orthorhombic Ga5Ir6Zr (space group Cmmm, orthorhombic) by DFT-r2SCAN => occupation n_4d per Zr atom 2.9, zirconium 4d band centre (filled states only, Fermi level at zero) -3.84 eV, occupation n_5d per Ir atom 8.1, iridium 5d band centre (filled states only, Fermi level at zero) -3.20 eV, occupation n_4s per Ga atom 1.0, gallium 4s band centre (filled states only, Fermi level at zero) -8.24 eV